cubic Rb2CdGeCl6 [Fm-3m] / r2SCAN+rVV10 / highest NQR line (Cl) 11.9 MHz
cubic K2BiNpO6 [Fm-3m] / DFT-r2SCAN / highest NQR line (O) 1.11 MHz
trigonal YMgCu2Ga2 [P-3m1] / DFT-r2SCAN / highest NQR line (Cu) 4.79 MHz / field gradient Vzz (Ga) 6.72 ×10²¹ V/m² / field gradient's asymmetry (Ga) 0.00 / quadrupole coupling size (Ga) 27.8 MHz / highest NQR line (Ga) 13.9 MHz
orthorhombic Co5NiIr6 [Immm] / DFT-r2SCAN / highest NQR line (Ni) 0.853 MHz
cubic AuRh2S4 [Fd-3m] / DFT-r2SCAN / highest NQR line (S) 2.22 MHz
cubic Sr2PtScO6 [Fm-3m] / DFT-r2SCAN / highest NQR line (O) 1.83 MHz